First-principles data

La3YO6 (Ibca) by PBE0 -> total magnetic moment 0.00 μB per formula unit
CsTlF3 (Fm-3m) by DFT (r2SCAN) -> total magnetic moment per formula unit 0.00 Bohr magnetons